Within SevenNet-0 (machine-learned potential), rhombohedral Ti3CrC4 (titanium chromium carbide) [No. 166] is found to have a bulk modulus of 285 GPa.
Within r2SCAN meta-GGA, orthorhombic Ti3Mn4P4 (titanium manganese phosphide) [No. 71] is found to have a bulk modulus of 128 GPa.
Within EAM (force field), monoclinic intermetallic PdCu2Au2 [No. 12] is found to have a bulk modulus of 148 GPa.
Within r2SCAN meta-GGA, monoclinic LaAl3O6 (lanthanum aluminum oxide) [No. 12] is found to have a bulk modulus of 154 GPa.
Within SCAN, orthorhombic Si2ON2 [No. 36] is found to have a bulk modulus of 138 GPa.
tetragonal Mn2SiO4 [No. 122] was studied in r²SCAN+U, where its bulk modulus equals 109 GPa. In experiments on Mn2SiO4 (Pnma), the bulk modulus is 128 GPa (298 K, isothermal).
trigonal CsMnVCl6 (cesium manganese vanadium chloride) [No. 149] was studied in MACE-MPA-0 (machine-learned potential), where its bulk modulus equals 17 GPa.
triclinic KMg2RhSb3O11(OH) [No. 2] was studied in r2SCAN meta-GGA, where its bulk modulus equals 96 GPa.